First-principles data

SmMgCuAs2 [No. 156] was studied in r2SCAN meta-GGA, where its formation energy from the elements equals -1.0 eV/atom. SrSO3 [P21/m] was studied in DFT-LDA (remark: doubtful: it includes the strain energy of another functional's geometry), where its formation energy from the elements equals -2.6 eV/atom. When SrSO3 (phase not stated) is measured, the formation enthalpy is -1177 kJ/mol, or -2.44 eV/atom (298 K). Within r²SCAN+rVV10, GePN3 [Pna21] is found to have a formation energy from the elements of -0.3 eV/atom. clinopyroxene MgFeSi2O6 [No. 15] was studied in r²SCAN+U, where its formation energy from the elements equals -2.8 eV/atom. Measurements on MgFeSi2O6 (hypersthene, Pbca) find a formation enthalpy of -658.6 kcal/mol.